DFT results

1. Sr2PtRhO6 (C2/m): DFT-r2SCAN E_above_hull 51 meV atom⁻¹, cohesive energy of the solid 4.91 eV/atom, crystal density 7.66 g cm⁻³, formation energy with SOC -1.750 eV/atom